Computed values

When triclinic SrMgMnP2O8 (space group P-1) is calculated with r2SCAN+U, the conventional cell volume (Z = 2) is 314.3 Å³ and the volume per atom is 12.09 Å³.
We ran PET-MAD-S 1.6 (machine-learned potential) on orthorhombic Rh2NbW3 (space group Fmm2) and found that its volume of the unit cell is 386.5 Å³ and its number of atoms in the cell is 24.